DFT results

When ZnSn(SO4)2 (space group R-3) is calculated with r2SCAN, the dNN(S–O) is 1.48 angstrom, the dNN(Zn–O) is 2.09 angstrom and the dNN(Sn–O) is 2.79 angstrom.
We ran r2SCAN on lithium hafnium nitride (LiHf2N3) (space group Cmcm) and found that its electron m* (∥ c) is 0.20 m_e, its effective mass of electrons along the crystallographic b axis is 0.24 m_e and its effective electron mass in the a direction is 1.6 m_e.
When NiTeSe3 (space group C2/m) is calculated with r2SCAN, the width of the photon-energy range with hyperbolic dispersion is 0.00 eV and the ⟨ε2^inter⟩ (800–2500 nm) is 36.
We ran r2SCAN with HSE06 band edges on oxygen replacing phosphorus in ordered GaAs0.75P0.25 (space group P-43m) and found that its E(+/-) - E_VBM is 1.02 eV and its E_CBM - E(+/-) is 0.65 eV.
When lithium cerium oxide (LiCeO2) (space group P2_1/c) is calculated with r2SCAN+U, the bulk modulus K is 110 GPa.
We ran r2SCAN+rVV10 with HSE06 band edges on the CaWO4 (001) (scheelite structure)–Pt (111) interface and found that its φBn is 1.79 eV.
When intermetallic MgIr4Sn6 (space group I-42m) is calculated with r2SCAN, the optical reflectivity R at 450 nm is 46 %, the optical reflectivity R at 550 nm is 42 %, the optical reflectivity R at 633 nm is 40 % and the optical reflectivity R at 650 nm is 40 %.
When cesium thallium vanadium selenide (Cs2TlVSe4) (space group I-42m) (-2.25% uniaxial strain along [110]) is calculated with HSE06, the theoretical band gap is 2.55 eV.